Computed values

SnGe2Sb [C2/m, monoclinic] | r2SCAN+rVV10 | unit-cell volume: 4163 Å³ | number of formula units Z: 40 | volume per atom: 26.02 Å³
Pt3Rb2S4 [Fmmm, orthorhombic] | WC | unit-cell volume: 887.7 Å³ | number of atoms in the cell: 36 | volume per atom: 24.66 Å³
FeCaO3 [Pnma, orthorhombic] | r2SCAN+U | unit cell volume: 214.4 Å³ | number of atoms in the cell: 20
CsLiMg6B14F56 [P-3, trigonal] | DFT-r2SCAN | unit-cell volume: 1212 Å³ | number of formula units Z: 1
MgGe2TeO6 [Fm-3m, cubic] | DFT-PBE | conventional cell volume (Z = 4): 485.7 Å³
BeRuSi [Cmcm, orthorhombic] | DFT-r2SCAN | volume of the conventional unit cell (12 atoms): 134.4 Å³ | volume per atom: 11.20 Å³
cubic ZrMnF6 | DFT-PBE | unit cell volume: 573.4 Å³ | number of formula units Z: 4
Sn2CGe [P-4m2, tetragonal] | MACE-MPA-0 (machine-learned potential) | volume of the unit cell: 89.01 Å³ | number of atoms in the cell: 4 | volume per atom: 22.25 Å³
MgO2 [R-3m, rhombohedral] | MACE-MPA-0 (machine-learned potential) | unit cell volume (hexagonal axes): 94.27 Å³ | number of atoms in the cell: 9
Ca2BaPAs [P4mm, tetragonal] | DFT-PBEsol | conventional cell volume (Z = 1): 175.2 Å³
C5H4N2O3S2 [P-1, triclinic] | rVV10 | volume of the unit cell (Z = 2): 348.4 Å³
Re2Rb3O8 [R-3m, rhombohedral] | DFT-r2SCAN | cell volume (hexagonal axes): 735.9 Å³ | number of formula units Z: 3
SnHg4Te4Se [Cm, monoclinic] | DFT-r2SCAN | cell volume V: 704.4 Å³ | number of formula units Z: 2 | volume per atom: 35.22 Å³
rock-salt SrSe [Fm-3m] | PBE+D3 | volume of the unit cell: 239.8 Å³ | number of formula units Z: 4
Ga3PtLa [I4mm, tetragonal] | PET-OMat-S (machine-learned potential) | cell volume V: 204.8 Å³ | number of atoms in the cell: 10
Ti2ScN [Cmmm, orthorhombic] | DFT-r2SCAN | unit cell volume (Z = 2): 121.0 Å³